Calculations on SnAuCu (I4/mmm) with r2SCAN+rVV10 yield a mass density of 11.82 g/cc, an energy relative to competing phases of 14 meV atom⁻¹, a crystal binding energy relative to isolated atoms of 3.88 eV atom⁻¹ and a N(EF) of 0.28 per eV per atom. With r2SCAN+rVV10, we obtain for RhAu2Bi4 (C2/m) a nearest-neighbour Rh–Bi distance of 2.74 Å and a nearest-neighbour Au–Bi distance of 2.82 Å.